Computed values

DFT-r2SCAN gives Mg₆SbPN₂ (No. 121) a unit cell volume (20 atoms) of 308.2 Å³.

DFT-PBEsol predicts that Mn₃NiTi₂O₈ (No. 166) (remark: not the ground state) has a unit cell volume (hexagonal axes) of 458.3 Å³, a number of atoms in the cell of 42 and a volume per atom of 10.91 Å³.

DFT (LDA) gives Y₂LaScSi₄O₁₄ (No. 5) a unit cell volume of 554.0 Å³ and a number of formula units Z of 2.

r2SCAN+rVV10 predicts that Ca₄Ni₃C₅ (No. 12) has a unit cell volume of 368.6 Å³, a number of formula units Z of 2 and a volume per atom of 15.36 Å³.

r2SCANh gives MoSb2O6 (Fmm2) a unit cell volume of 520.2 Å³, a number of formula units Z of 4 and a volume per atom of 14.45 Å³.

GFN1-xTB (tight binding) gives Ga3AlP3As (Cm) a unit cell volume of 359.0 Å³ and a number of atoms in the cell of 16.

TM predicts that Ti₄N₅ (No. 87) has a unit cell volume (18 atoms) of 183.2 Å³ and a volume per atom of 10.18 Å³.

DFT-PBEsol predicts that TaTiMoPt (I4/mmm) has a unit cell volume (Z = 4) of 253.7 Å³ and a volume per atom of 15.86 Å³.

BEEF-vdW predicts that RhIr₃ (No. 65) has a unit cell volume of 116.3 Å³ and a number of atoms in the cell of 8.

MACE-MPA-0 (machine-learned potential) predicts that Zr2HfC3 (P-3m1) has a unit cell volume (6 atoms) of 78.07 Å³.

DFT-r2SCAN gives MgAuIn (No. 131) a unit cell volume (18 atoms) of 403.4 Å³ and a volume per atom of 22.41 Å³.

DFT-r2SCAN predicts that Zn₂Ga₂O₅ (No. 63) has a unit cell volume (72 atoms) of 838.1 Å³ and a volume per atom of 11.64 Å³.

DFT-PBEsol predicts that B1 HfN has a unit cell volume of 91.59 Å³ and a number of formula units Z of 4.

PET-OMat-S (machine-learned potential) predicts that TiSi (Fm-3m) has a unit cell volume of 132.1 Å³ and a number of formula units Z of 4.

DFT-r2SCAN predicts that HgZnAsCl (No. 33) has a unit cell volume of 461.9 Å³ and a number of formula units Z of 4.

DFT-r2SCAN gives NaTiS2 (R-3m) a unit cell volume (hexagonal axes) of 432.5 Å³, a number of formula units Z of 6 and a volume per atom of 18.02 Å³.

DFT-PBEsol predicts that MnCu₅Sb (No. 123) has a unit cell volume of 99.17 Å³, a number of formula units Z of 1 and a volume per atom of 14.17 Å³.

DFT-PBEsol predicts that ZrGeO4 (Cmmm) has a unit cell volume (12 atoms) of 133.3 Å³.

PBE+D3(BJ) predicts that 3R-TaSe2 (R3m) has a unit cell volume (hexagonal axes) of 190.9 Å³, a number of formula units Z of 3 and a volume per atom of 21.21 Å³.

DFT-PBEsol predicts that Y6PdBi2 (P-62m) has a unit cell volume of 246.3 Å³, a number of formula units Z of 1 and a volume per atom of 27.37 Å³.

DFT-PBEsol predicts that PtCu₅Al₄ (No. 156) has a unit cell volume (Z = 1) of 134.6 Å³.

DFT-r2SCAN predicts that BaGdB₃C₃ (No. 64) has a unit cell volume (64 atoms) of 919.0 Å³.

DFT-r2SCAN predicts that Zn₂Cd₂SSe₂Te (No. 38) has a unit cell volume of 420.1 Å³ and a number of atoms in the cell of 16.

DFT-PBEsol predicts that YScGe₂O₇ (No. 5) has a unit cell volume (22 atoms) of 286.7 Å³.

r2SCAN+rVV10 gives CO₂-V a unit cell volume (12 atoms) of 89.64 Å³ and a volume per atom of 7.470 Å³.

DFT-r2SCAN gives BaRhZn4 (Pmma) a unit cell volume (12 atoms) of 246.5 Å³.

DFT (LDA) predicts that AlGaSe₃ (No. 9) has a unit cell volume of 526.5 Å³ and a number of formula units Z of 4.

MACE-MPA-0 (machine-learned potential) gives NbSiC₂ (No. 156) a unit cell volume of 200.6 Å³ and a number of formula units Z of 4.

BEEF-vdW predicts that ScPt₂Cd (No. 119) has a unit cell volume (Z = 2) of 142.2 Å³.

DFT-r2SCAN gives Sc2Nb3Cu (P4/mmm) a unit cell volume (6 atoms) of 111.6 Å³.

DFT-r2SCAN gives FeCo₂Pd₃ (No. 123) a unit cell volume of 237.2 Å³ and a number of atoms in the cell of 18.

DFT-PBE gives SrZn2Sb2 (P-3m1) a unit cell volume (5 atoms) of 139.7 Å³ and a volume per atom of 27.93 Å³.